First-principles data

formula  symmetry  method  result
LiZrIrSn intermetallic  No. 216  DFT-LDA  volume of the conventional unit cell (16 atoms) 259.4 Å³
niobium iodide (NbI₅)  No. 12  optB86b-vdW  volume of the conventional unit cell 924.2 Å³; number of atoms in the cell 24; volume per atom 38.51 Å³
sodium oxide (NaO)  No. 189  LAK  cell volume 142.1 Å³; number of atoms in the cell 12
radium bismuth tantalum oxide (Ra₂BiTaO₆)  No. 148  r²SCAN  unit cell volume (hexagonal axes) 489.6 Å³; number of atoms in the cell 30
Al₄NPAs₂  No. 38  GFN1-xTB (tight binding)  unit-cell volume 304.6 Å³; number of atoms in the cell 16
magnesium oxide (MgO)  -  PET-MAD-S 1.6 (machine-learned potential)  unit cell volume 74.25 Å³; number of atoms in the cell 8
Fe2BP3O12  P63/m  rev-vdW-DF2  volume of the conventional unit cell 418.0 Å³; number of atoms in the cell 36
LuNi2B2C  I4/mmm  r²SCAN  unit cell volume (12 atoms) 124.8 Å³; volume per atom 10.40 Å³
Si₂GeO₆  No. 21  SevenNet-0+D3(BJ) (machine-learned potential)  conventional cell volume 264.5 Å³; number of atoms in the cell 18
Ba8As2Se5  I4/mmm  HSE06+D3  unit-cell volume 1121 Å³; number of formula units Z 2
SiGe₂  No. 44  r²SCAN  cell volume V (12 atoms) 261.6 Å³
yttrium bismuth antimonide (Y₅Bi₄Sb)  No. 71  GGA-PBEsol  conventional cell volume 599.6 Å³; number of formula units Z 2
Li₃BaIn₉ intermetallic  No. 12  r²SCAN  cell volume (Z = 2) 633.9 Å³
Sr₄Sb₂Te  No. 122  r2SCAN+rVV10  conventional cell volume 983.4 Å³; number of formula units Z 4; volume per atom 35.12 Å³
NdGdBiSb3  C2/m  PBE+U  unit cell volume 711.8 Å³; number of formula units Z 4
RbClO₄  No. 164  r2SCAN+rVV10  unit-cell volume (12 atoms) 238.6 Å³; volume per atom 19.88 Å³